Computed values

compound & space group & method & stabilisation energy of spiral magnetic order with respect to the lowest-energy collinear order [meV per magnetic atom] & spin-spiral turn angle between the closest neighbors that turn, measured from collinear alignment [°] & twist rate of the spin spiral [° per nm] \\
\hline
Mg$_{7}$VO$_{8}$ & P4/mmm, No. 123 & r2SCAN+U & 0.0 & 0.00 & 0 \\